formula	space group	case	functional	result
Ag2SnGeCl6	R3	-	DFT (PBEsol)	lowest optical phonon at the zone centre (negative if imaginary) 30.92 cm⁻¹; mean electronic relative permittivity 4.543; long-wavelength refractive index (mean over directions) 2.131; birefringence (extraordinary less ordinary index) -0.055
Rb3TlRu2O8	P-3m1	-	DFT (r2SCAN)	mean electron mass 4.70 electron masses
hafnium antimonide Hf3Sb	Pm-3m, No. 221	-	BEEF-vdW	bulk modulus 116 GPa
La2PtAuZn4 intermetallic	Amm2, No. 38	-	hybrid DFT (HSE06)	energy of formation -0.67 eV per atom
Sc3Zr3In2	Pmmm	-	DFT (r2SCAN)	elastic constant (C44) 68.0 GPa; elastic constant (C55) 62.3 GPa; elastic constant (C66) 58.2 GPa
Hg2(AsO4)F	C2/c, No. 15	substitutional cobalt impurity at the mercury site, Wyck. 8f, x/a = 0.15, y/b = 0.39, z/c = 0.84	r2SCAN with HSE06 band edges	zero phonon line (hole capture at charge 0) 1.39 eV; relaxation energy (hole capture at charge 0) 0.66 eV; mean phonon energy (hole capture at charge 0) 58 meV; lower bound on the Huang Rhys factor (hole capture at charge 0) 11.4; classical barrier to nonradiative capture (hole capture at charge 0) 0.20 eV; emission peak if radiative (hole capture at charge 0) 0.73 eV
strontium iridium germanide SrIr2Ge2	I4/mmm, No. 139	-	PBEsol with spin–orbit coupling	resistivity at 300 K (a) 26 μΩ cm; resistivity at 300 K (c) 13 μΩ cm
LaPdAu4	P-6m2	-	PBEsol with spin–orbit coupling	phonon energy below which half of the resistivity at 77 K lies 6.2 meV